First-principles data

BeP8 (P-31m) | DFT (LDA) | 1/α at 30.4 nm (TDDFT): 242.4 nm | 1/α at 58.4 nm (TDDFT): 20.2 nm | TDDFT reflectance at 30.4 nm: 0.45 % | TDDFT reflectance at 58.4 nm: 23.3 % | α⁻¹(30.4 nm)/α⁻¹(58.4 nm): 12.0
LiGaH4 (Cmcm) | r2SCAN+rVV10 | average volume per atom: 10.4 Å^3/atom
LaOs2Ge7 (Cmmm) | DFT (r2SCAN) | ρ: 8.43 g/cm^3 | E_coh: 4.88 eV atom⁻¹ | electronic DOS g(E_F): 0.534 per eV per atom
LiMgCl3 (R3c) | DFT (r2SCAN) | net spin moment: 0.00 μB per atom
CeCoAl6 (P4/mmm) | DFT (r2SCAN) | ρ: 4.14 g/cm^3 | E_coh: 4.13 eV atom⁻¹ | electronic DOS g(E_F): 0.62 per eV per atom
Os7Ir2Cu (P-6m2) | DFT-PBE | ρ: 20.85 g/cm^3 | decomposition energy ΔE_d (compound minus competing phases): 17 meV atom⁻¹ | E_coh: 7.70 eV atom⁻¹ | electronic DOS g(E_F): 0.64 per eV per atom
Fe3Co4Al (Im-3m), double counting: fixed, kelvin: 1200 | PBEsol+DMFT at 1200 K with a fixed double counting, paramagnetic | paramagnetic DMFT band gap: 0.0 eV | maximum persistent local magnetic moment along one axis in the paramagnetic state (DMFT): 2.3 μ_B | max. local √⟨m_z²⟩ (DMFT): 2.59 μ_B
TlSr2F2 (I4/mmm) | r2SCAN+rVV10 | formation energy per atom: -2.72 eV atom⁻¹